First-principles data

Pd(001) on YTaO4(010) (M′-fergusonite structure) by r2SCAN+rVV10 with HSE06 band edges => electron injection barrier 1.69 eV
fcc silver(111)/rhombohedral Sr3P2O8(0001) interface by r2SCAN+rVV10 with HSE06 band edges (remark: this method failed a lab check: a barrier's change between two metals on one substrate) => electron injection barrier 5.06 eV, hole injection barrier 2.47 eV
chromium(110) on scandium phosphate (100) by r2SCAN+rVV10 with HSE06 band edges => electron injection barrier 2.05 eV
tetragonal niobium arsenide (101)/ε-GaSe(0001) interface by r2SCAN+rVV10 with HSE06 band edges (remark: this method failed a lab check: a barrier's change between two metals on one substrate) => electron injection barrier 0.448 eV, hole injection barrier 1.33 eV
Hf3Si2/silicon(111) metal-semiconductor junction by r2SCAN with HSE06 band edges => electron injection barrier 0.406 eV, hole injection barrier 0.713 eV
1L hafnium disulfide/zirconium nitride (100) by r2SCAN+rVV10 with HSE06 band edges (remark: this method failed a lab check: a barrier's change between two contacts, against spectra) => electron injection barrier 0.216 eV, hole injection barrier 1.837 eV
fcc aluminum(100)/cubic SrN2O6(100) interface by r2SCAN+rVV10 with HSE06 band edges (remark: this method failed a lab check: a barrier's change between two metals on one substrate) => electron injection barrier 1.65 eV, hole injection barrier 4.13 eV
fcc aluminum(100)/orthorhombic ruthenium diantimonide (010) interface, fit 4 by r2SCAN+rVV10 with HSE06 band edges (remark: this method failed a lab check: a barrier's change between two metals on one substrate) => electron injection barrier -0.105 eV, hole injection barrier 0.627 eV
NiAs on c-BN(001) by r2SCAN with HSE06 band edges (remark: this method failed its lab check) => electron injection barrier 3.24 eV, hole injection barrier 2.54 eV
TiPdGe on 6H-SiC(000-1) by r2SCAN with HSE06 band edges (remark: this method failed its lab check) => electron injection barrier 0.36 eV, hole injection barrier 2.55 eV
ScSi on Si(110), with segregated Ca by r2SCAN with HSE06 band edges (remark: this method failed its lab check) => electron injection barrier 0.49 eV, hole injection barrier 0.62 eV
ZrGa/cadmium telluride (001) metal-semiconductor junction by r2SCAN with HSE06 band edges (remark: this method failed its lab check) => electron injection barrier 0.35 eV, hole injection barrier 0.89 eV
fcc copper(111)/triclinic Te3SeO8(001) interface by r2SCAN+rVV10 with HSE06 band edges (remark: this method failed a lab check: a barrier's change between two metals on one substrate) => electron injection barrier 1.02 eV, hole injection barrier 2.90 eV
Mo8P5/β-Ga2O3(001) metal-semiconductor junction by r2SCAN with HSE06 band edges (remark: this method failed its lab check) => electron injection barrier 0.52 eV, hole injection barrier 3.66 eV
hexagonal Ru7B3(0001)/hexagonal boron nitride (0001) interface by r2SCAN+rVV10 with HSE06 band edges (remark: this method failed a lab check: a barrier's change between two metals on one substrate) => electron injection barrier 2.51 eV, hole injection barrier 3.01 eV
β-W(111)/cubic magnesium stannide (111) interface by r2SCAN+rVV10 with HSE06 band edges (remark: this method failed a lab check: a barrier's change between two metals on one substrate) => electron injection barrier 0.22 eV, hole injection barrier -0.18 eV
ZrW2/3C-SiC(110) metal-semiconductor junction by r2SCAN with HSE06 band edges (remark: this method failed its lab check) => electron injection barrier 0.73 eV, hole injection barrier 1.49 eV
hexagonal tungsten carbide (10-11)/wurtz-stannite copper zinc silicon sulfide (010) interface by r2SCAN+rVV10 with HSE06 band edges (remark: this method failed a lab check: a barrier's change between two metals on one substrate) => electron injection barrier 1.39 eV, hole injection barrier 1.31 eV
P63/mmc VP(10-10) on Fd-3m Si(100) by r2SCAN+rVV10 with HSE06 band edges (remark: this method failed a lab check: a barrier's change between two metals on one substrate) => electron injection barrier 0.699 eV, hole injection barrier 0.417 eV
scandium(0001) on potassium bromide (001) by r2SCAN+rVV10 with HSE06 band edges => electron injection barrier 0.579 eV
Ti3Pt/cadmium selenide (0001) metal-semiconductor junction by r2SCAN with HSE06 band edges (remark: this method failed its lab check) => electron injection barrier -0.46 eV, hole injection barrier 1.87 eV
fcc cobalt(110)/trigonal germanium dioxide (10-11) interface by r2SCAN+rVV10 with HSE06 band edges (remark: this method failed a lab check: a barrier's change between two metals on one substrate) => electron injection barrier 0.88 eV, hole injection barrier 4.56 eV
nickel germanide/CdZnTe2(110) metal-semiconductor junction by r2SCAN with HSE06 band edges (remark: this method failed a lab check: a barrier's change between two contacts on one III–V crystal; this method failed a lab check: a barrier's change between two nitrides or other such compounds on Si or Ge) => electron injection barrier 0.647 eV, hole injection barrier 0.829 eV
fluorite-type nickel disilicide (111)/tetragonal palladium(II) selenide (100) interface by r2SCAN+rVV10 with HSE06 band edges (remark: this method failed a lab check: a barrier's change between two metals on one substrate) => electron injection barrier 0.17 eV, hole injection barrier 0.74 eV